Simulation summary

Formula  Space group  Functional  Result
TaSn2SSe5  P3m1, No. 156  rev-vdW-DF2  conventional cell volume 218.1 Å³; number of formula units Z 1
GaAsP2S6  P21, No. 4  rev-vdW-DF2  unit-cell volume (20 atoms) 443.5 Å³